Br2HN3Sr6 in P-3m1 / DFT-r2SCAN / unit cell volume 275.3 Å³ / number of atoms in the cell 12
Br6InPbSc in P312 / DFT-r2SCAN / unit cell volume 328.0 Å³ / number of formula units Z 1
Ga4Si in I4/m / MACE-MPA-0 (machine-learned potential) (remark: doubtful: it relaxed to a cell whose proportions differ from the given one's by over 8%) / volume of the conventional unit cell (Z = 2) 182.5 Å³ / volume per atom 18.25 Å³
L10 InMg / DFT (LDA) / unit cell volume (Z = 1) 43.08 Å³